Computed values

DFT-r2SCAN run on GaInMg3O6 (R3m) finished: unit cell volume (hexagonal axes, Z = 3) = 387.1 Å³
PET-MAD-S 1.6 (machine-learned potential) run on WTi3Si4 (Pmm2) finished: unit cell volume = 116.9 Å³, number of formula units Z = 1
r2SCAN+D4 run on IO3 (P-1) finished: cell volume = 216.8 Å³, number of atoms in the cell = 16, volume per atom = 13.55 Å³
r2SCAN+rVV10 run on TlBaSCl (R3m) finished: unit-cell volume (hexagonal axes) = 399.6 Å³, number of atoms in the cell = 12